Calculated properties

Formula & Symmetry & Method & Remark & Result \\
\hline
iron(III) bromide & R-3, no. 148 & LDA & not the ground state & cell volume V (hexagonal axes, 24 atoms) 601.4 Å³; volume per atom 25.06 Å³ \\
SrLaAgAl & F-43m & PBEsol & - & cell volume V (16 atoms) 443.0 Å³ \\
Si2TiV2Zr & I4mm, no. 107 & HSE06 & - & cell volume V (12 atoms) 182.6 Å³; volume per atom 15.22 Å³ \\
Hf4Fe4Ir2Rh2AlIn3 & Fmm2 & HSE12 & - & cell volume V 991.9 Å³; number of formula units Z 4 \\
AlCu & R-3m, no. 166 & EAM (force field) & - & cell volume V (hexagonal axes, 12 atoms) 172.8 Å³ \\
Yb2AlSi2 & Immm & r2SCAN & - & cell volume V 202.3 Å³; number of atoms in the cell 10 \\
Cs2LiPS4 & C2/c, no. 15 & r2SCAN & - & cell volume V (Z = 4) 994.6 Å³ \\
Ga4P3Sb & P3m1, no. 156 & LDA & - & cell volume V 171.4 Å³; number of atoms in the cell 8 \\
InSbSeTe2 & Imm2, no. 44 & PET-OMAD-S (machine-learned potential) & - & cell volume V 567.6 Å³; number of formula units Z 4 \\
BaBiISr & R3m, no. 160 & r2SCAN & - & cell volume V (hexagonal axes) 532.5 Å³; number of formula units Z 3 \\
As4GaIn5P2 & Cm, no. 8 & PBE & - & cell volume V 661.0 Å³; number of atoms in the cell 24 \\
Li2Mn3Te4 & I-42m, no. 121 & r2SCAN+rVV10 & - & cell volume V 513.0 Å³; number of formula units Z 2 \\
Li6WNiAs4 & I222 & r2SCAN+rVV10 & - & cell volume V (24 atoms) 406.8 Å³ \\
cubic Laves phase Cr2Ti & - & r2SCAN & - & cell volume V 317.5 Å³; number of formula units Z 8 \\
S4Te2Ti3 & P-3m1, no. 164 & LDA & - & cell volume V (9 atoms) 179.8 Å³ \\
PdPtZn & I4mm, no. 107 & SCAN & - & cell volume V (Z = 2) 84.49 Å³ \\
NbO8Ru2Ti & P2/m, no. 10 & PBEsol & - & cell volume V 128.9 Å³; number of formula units Z 1 \\
AlCdCl4 & P-1, no. 2 & SevenNet-l3i5+D3(BJ) (machine-learned potential) & - & cell volume V (Z = 2) 339.2 Å³; volume per atom 28.27 Å³ \\
Mg3Al2N4 & C2/c & PBE+D3(BJ) & - & cell volume V (36 atoms) 383.6 Å³ \\
layered lithium cobalt oxide & R-3m, no. 166 & PET-OMat-S (machine-learned potential) & - & cell volume V (hexagonal axes) 97.62 Å³; number of atoms in the cell 12 \\
GeO4Si & P21/c, no. 14 & r2SCAN & - & cell volume V 102.3 Å³; number of atoms in the cell 12 \\
InGaAlSb3 & P3m1 & AM05 & - & cell volume V 185.4 Å³; number of formula units Z 1 \\
Al3Pt2 & P-3m1, no. 164 & HSEsol & - & cell volume V 78.30 Å³; number of formula units Z 1 \\
magnesium cyanamide & C2/m, no. 12 & LDA & - & cell volume V 83.54 Å³; number of formula units Z 2 \\
H14N6Na2Ni & I4/m, no. 87 & r2SCAN+rVV10 & - & cell volume V 794.9 Å³; number of formula units Z 4 \\
C4H4N2NiO10V4 & Cmcm, no. 63 & r2SCAN+rVV10 & - & cell volume V 1099 Å³; number of formula units Z 4 \\
GeMoNb2Si & Pmc21, no. 26 & HSE06 & - & cell volume V (Z = 2) 155.8 Å³; volume per atom 15.58 Å³ \\
CaTl2Sn & P4/mmm & r2SCAN & - & cell volume V 111.0 Å³; number of atoms in the cell 4; volume per atom 27.74 Å³ \\
NiPdSn2 & P-3m1, no. 164 & PBEsol & - & cell volume V (4 atoms) 73.72 Å³ \\
CaO9Sr2Ti3 & Pm, no. 6 & MACE-MPA-0 (machine-learned potential) & - & cell volume V (Z = 4) 725.5 Å³ \\
NaSnC4 & P-3m1 & r2SCAN+rVV10 & - & cell volume V (Z = 2) 191.4 Å³ \\
BiRuF6 & R-3 & r2SCAN & - & cell volume V (hexagonal axes) 362.6 Å³; number of atoms in the cell 24 \\